Computed values

the Ta-V-Pd compound TaV5Pd4 (Cmmm) was studied in DFT-PBEsol (remark: doubtful: it relaxed to a cell whose proportions differ from the given one's by over 8%), where its average volume per atom equals 14 Å3/atom.
Ta3TeBr4Cl3 (P3m1) was studied in r2SCAN+rVV10, where its average volume per atom equals 26 Å3/atom.